{"compound": "HfRh3", "space_group": "Pm-3m", "method": "r²SCAN", "isochoric heat capacity CV at T = 50 K [J/(mol K)]": 28.4, "isochoric heat capacity CV at T = 100 K [J/(mol K)]": 67.6, "isochoric heat capacity CV at T = 200 K [J/(mol K)]": 90.0, "isochoric heat capacity CV at T = 298 K [J/(mol K)]": 95.2, "isochoric heat capacity CV at T = 600 K [J/(mol K)]": 98.4, "isochoric heat capacity CV at T = 1000 K [J/(mol K)]": 99.2}
{"compound": "lanthanum cobalt indium oxide La2CoInO6", "space_group": "P2_1/c", "method": "r²SCAN+U", "isochoric heat capacity CV at T = 50 K [J/(mol K)]": 34, "isochoric heat capacity CV at T = 100 K [J/(mol K)]": 88, "isochoric heat capacity CV at T = 200 K [J/(mol K)]": 164, "isochoric heat capacity CV at T = 298 K [J/(mol K)]": 200, "isochoric heat capacity CV at T = 600 K [J/(mol K)]": 235, "isochoric heat capacity CV at T = 1000 K [J/(mol K)]": 244}
{"compound": "Ag2Cr2RhS6", "space_group": "C2/m", "method": "r²SCAN", "isochoric heat capacity CV at T = 50 K [J/(mol K)]": 64, "isochoric heat capacity CV at T = 100 K [J/(mol K)]": 134, "isochoric heat capacity CV at T = 200 K [J/(mol K)]": 217, "isochoric heat capacity CV at T = 298 K [J/(mol K)]": 245, "isochoric heat capacity CV at T = 600 K [J/(mol K)]": 266, "isochoric heat capacity CV at T = 1000 K [J/(mol K)]": 272}
{"compound": "Zn(NO3)2", "space_group": "Pa-3", "method": "r²SCAN", "isochoric heat capacity CV at T = 50 K [J/(mol K)]": 33.3, "isochoric heat capacity CV at T = 100 K [J/(mol K)]": 77.4, "isochoric heat capacity CV at T = 200 K [J/(mol K)]": 115.2, "isochoric heat capacity CV at T = 298 K [J/(mol K)]": 138.6, "isochoric heat capacity CV at T = 600 K [J/(mol K)]": 183.6, "isochoric heat capacity CV at T = 1000 K [J/(mol K)]": 206.1}
{"compound": "Heusler YAu2In", "space_group": "Fm-3m", "method": "r²SCAN", "isochoric heat capacity CV at T = 50 K [J/(mol K)]": 61.2, "isochoric heat capacity CV at T = 100 K [J/(mol K)]": 85.6, "isochoric heat capacity CV at T = 200 K [J/(mol K)]": 95.6, "isochoric heat capacity CV at T = 298 K [J/(mol K)]": 98.0, "isochoric heat capacity CV at T = 600 K [J/(mol K)]": 99.2, "isochoric heat capacity CV at T = 1000 K [J/(mol K)]": 99.6}
{"compound": "hafnium tantalum carbide HfTa3C4", "space_group": "Pm-3m", "method": "r²SCAN", "isochoric heat capacity CV at T = 50 K [J/(mol K)]": 32.8, "isochoric heat capacity CV at T = 100 K [J/(mol K)]": 72.8, "isochoric heat capacity CV at T = 200 K [J/(mol K)]": 117.6, "isochoric heat capacity CV at T = 298 K [J/(mol K)]": 148.0, "isochoric heat capacity CV at T = 600 K [J/(mol K)]": 183.2, "isochoric heat capacity CV at T = 1000 K [J/(mol K)]": 193.6}
{"compound": "lanthanum vanadium germanide LaVGe3", "space_group": "P6_3/mmc", "method": "r²SCAN", "isochoric heat capacity CV at T = 50 K [J/(mol K)]": 34.5, "isochoric heat capacity CV at T = 100 K [J/(mol K)]": 80.0, "isochoric heat capacity CV at T = 200 K [J/(mol K)]": 110.0, "isochoric heat capacity CV at T = 298 K [J/(mol K)]": 117.5, "isochoric heat capacity CV at T = 600 K [J/(mol K)]": 123.0, "isochoric heat capacity CV at T = 1000 K [J/(mol K)]": 124.0}
{"compound": "AgSScSe2Sr", "space_group": "Cmcm", "method": "r²SCAN", "isochoric heat capacity CV at T = 50 K [J/(mol K)]": 59.4, "isochoric heat capacity CV at T = 100 K [J/(mol K)]": 106.8, "isochoric heat capacity CV at T = 200 K [J/(mol K)]": 135.6, "isochoric heat capacity CV at T = 298 K [J/(mol K)]": 142.8, "isochoric heat capacity CV at T = 600 K [J/(mol K)]": 148.2, "isochoric heat capacity CV at T = 1000 K [J/(mol K)]": 148.8}
{"compound": "magnesium tin telluride MgSn3Te4", "space_group": "P4/mmm", "method": "r²SCAN+rVV10", "isochoric heat capacity CV at T = 50 K [J/(mol K)]": 124.0, "isochoric heat capacity CV at T = 100 K [J/(mol K)]": 173.6, "isochoric heat capacity CV at T = 200 K [J/(mol K)]": 192.0, "isochoric heat capacity CV at T = 298 K [J/(mol K)]": 196.0, "isochoric heat capacity CV at T = 600 K [J/(mol K)]": 198.4, "isochoric heat capacity CV at T = 1000 K [J/(mol K)]": 199.2}
{"compound": "manganese tantalum oxide Mn4Ta2O9", "space_group": "P-3c1", "method": "r²SCAN+U", "isochoric heat capacity CV at T = 50 K [J/(mol K)]": 46, "isochoric heat capacity CV at T = 100 K [J/(mol K)]": 130, "isochoric heat capacity CV at T = 200 K [J/(mol K)]": 242, "isochoric heat capacity CV at T = 298 K [J/(mol K)]": 296, "isochoric heat capacity CV at T = 600 K [J/(mol K)]": 350, "isochoric heat capacity CV at T = 1000 K [J/(mol K)]": 364}
{"compound": "iron gold oxide FeAu3O6", "space_group": "C2/m", "method": "r²SCAN+U", "isochoric heat capacity CV at T = 50 K [J/(mol K)]": 39, "isochoric heat capacity CV at T = 100 K [J/(mol K)]": 90, "isochoric heat capacity CV at T = 200 K [J/(mol K)]": 152, "isochoric heat capacity CV at T = 298 K [J/(mol K)]": 189, "isochoric heat capacity CV at T = 600 K [J/(mol K)]": 230, "isochoric heat capacity CV at T = 1000 K [J/(mol K)]": 242}
{"compound": "GeO8Sr6", "space_group": "Fm-3m", "method": "r²SCAN", "isochoric heat capacity CV at T = 50 K [J/(mol K)]": 61, "isochoric heat capacity CV at T = 100 K [J/(mol K)]": 160, "isochoric heat capacity CV at T = 200 K [J/(mol K)]": 278, "isochoric heat capacity CV at T = 298 K [J/(mol K)]": 322, "isochoric heat capacity CV at T = 600 K [J/(mol K)]": 360, "isochoric heat capacity CV at T = 1000 K [J/(mol K)]": 369}